compound & symmetry & measured & theory & remark & ΔHf [eV/atom] \\
\hline
SrMgPt & P4/nmm, No. 129 & - & r2SCAN & - & -0.80 \\
La3IrC4 & C2/m & - & r2SCAN & - & -0.44 \\
Na3Au(S2O3)2·2H2O & P21/c, No. 14 & - & r2SCAN & - & -1.31 \\
Rb3CdNp2O9 & P-3m1 & - & r2SCAN & - & -2.45 \\
Mn2Al3 & P4132, No. 213 & Mn2Al3 (phase not stated): formation enthalpy = -15.3 kcal/mol (298 K) & r2SCAN & - & -0.20 \\
ThCr2Si2-type LaIr2Si2 & - & - & r2SCAN & - & -1.12 \\
Ta2Fe3Ge & P63/mmc, No. 194 & - & r2SCAN & - & -0.24 \\
AgNi2VS4 & P-42m, No. 111 & - & r2SCAN & doubtful: it includes the strain energy of another functional's geometry & -0.64 \\
Rh3Sn & I4/mmm, No. 139 & - & rSCAN & - & -0.28 \\
HfCu2Au8 & C2/m, No. 12 & - & r2SCAN & - & -0.20 \\
corundum-type Rh2O3 & - & Rh2O3 (phase not stated): formation enthalpy = -383 kJ/mol (298 K) & LAK & - & -1.09 \\
Zr3NbAg2 & P4/mmm, No. 123 & - & AM05 & doubtful: it includes the strain energy of another functional's geometry & -0.03 \\
RbLi2BiCl6 & R-3, No. 148 & - & r²SCAN+rVV10 & - & -1.80 \\
W6TcSi2 & I4/mmm, No. 139 & - & r2SCAN & - & -0.07 \\
Mn5N3 & I4/mmm, No. 139 & - & r2SCAN & - & -0.54 \\
MoCu4 & I4/mmm & - & PET-MAD-S 1.6 (machine-learned potential) & - & 0.13 \\
HfZrGe2O8 & I-4m2 & - & PBEsol & - & -2.63 \\
YOs2B2 & P4/nmm & - & r2SCAN & - & -0.23 \\
Ca2Cu3Ge5 & Ibam, No. 72 & - & r2SCAN & - & -0.34 \\
SrMgBi & I4/mmm, No. 139 & - & HSE06 & doubtful: it includes the strain energy of another functional's geometry & -0.71 \\
Ti5CrRh4 & P4/mmm, No. 123 & - & r2SCAN & - & -0.65 \\
MgScInCl6 & P-31c & - & r²SCAN+rVV10 & - & -2.07 \\
Cu2SiTe3 & Cc, No. 9 & - & HSE06 & - & -0.20 \\
Ca5In4Sn & P4/mmm, No. 123 & - & r2SCAN & - & -0.59 \\